Calculated properties

We ran r²SCAN + SOC on holes in Y2MgPdO6 in #14 and found that its thermopower at 900 K for a doping level of 1e+18 cm⁻³ is 811 uV/K, its thermopower at 900 K for a doping level of 1e+19 cm⁻³ is 612 uV/K, its thermopower at 900 K for a doping level of 1e+20 cm⁻³ is 414 uV/K and its thermopower at 900 K for a doping level of 1e+21 cm⁻³ is 219 uV/K. When S vacancy in BaAl4S7 in Pmn21 (site 2a at 0 0.86 0.52) is calculated with DD-RSH-CAM (remark: further charges may be stable), the ε(2+/0) − Ev is 2.17 eV and the Ec − ε(2+/0) is 2.75 eV. When CdBe3Te4 in #121 is calculated with HSE06 hybrid DFT, the calculated Eg is 2.73 eV. We ran r²SCAN+rVV10 on Cs2OsI2Cl4 in #139 and found that its convex hull distance ΔE_hull is 28 meV/atom, its atomisation energy per atom is 3.33 eV/atom, its ρ is 4.79 g/cm³ and its SOC-corrected formation energy is -1.298 eV/atom. When cubic ZrRh3 (111) grown on hexagonal ScB2 (0001) is calculated with r²SCAN+rVV10, the work of separation (WoS) is 5.70 J/m^2, the minimum distance across the interface d_min is 2.21 Å and the ΔΦ (film relative to the substrate) is -1.13 eV. When wurtzite-kesterite Cu2ZnSiS4 (-2% uniaxial strain along [100]) is calculated with r2SCAN meta-GGA, the energy relative to the unstrained structure is 3.450 meV/atom and the applied uniaxial stress (σ > 0 for tension) is -3.082 GPa. We ran HSE06 hybrid DFT on CsNaFe9(PO4)6F2 in #2 and found that its magnitude of the largest Fe magnetic moment within atomic spheres is 3.47 Bohr magnetons. When Rb2NaFeOF5 in I4mm is calculated with r²SCAN+U, the CBM effective mass is 4.40 mₑ. We ran r²SCAN+U+rVV10 on RbCoMnCl6 in #1 and found that its mean Rb Bader volume is 28.5 Å3, its mean Co Bader volume is 10.5 Å3, its mean Mn Bader volume is 9.6 Å3 and its mean Cl Bader volume is 30.1 Å3. We ran r²SCAN + SOC on BaSb3 in #12 (remark: The undoped crystal's own electrons and holes change the coefficient by 10 μV/K or more up to 10²⁰ per cm³ at 300 K, up to 10²⁰ at 600 K and up to 10²¹ at 900 K, and the second set's often at heavier doping and lower temperature too. Those values, of which some even have their sign reversed, hang on the overlap, and on giving electrons and holes the same relaxation time. r2SCAN can close a real gap. HSE06 gives these bands no gap) and found that its relaxation-time-normalized electrical conductivity of the undoped crystal at 300 K is 51 ×10¹⁸ per Ω m s, its relaxation-time-normalized electrical conductivity of the undoped crystal at 600 K is 53 ×10¹⁸ per Ω m s and its relaxation-time-normalized electrical conductivity of the undoped crystal at 900 K is 56 ×10¹⁸ per Ω m s. When MgCu2Al in #194 is calculated with r2SCAN meta-GGA, the absorptive part of the interband relative permittivity at 3 eV is 9.4 and the absorptive part of the interband relative permittivity at 5 eV is 4.4. When Rb3MnO3 in #14 is calculated with r²SCAN+U (remark: without LO-TO splitting), the highest-frequency Γ mode without LO–TO splitting is 626 1/cm.